Calculated properties

an InAs (111)A [F4̄3m]/MoS₂ (0001) [P6₃/mmc] stack was studied in r2SCAN+rVV10, where its work of interfacial separation equals 0.37 J/m2, its shortest nearest-neighbour distance across the interface equals 3.21 Å and its interface dipole potential equals -0.34 eV.
Within r²SCAN, Y2IrAlH12 [I-42d] is found to have an atomic volume of 9.8 Å^3/atom.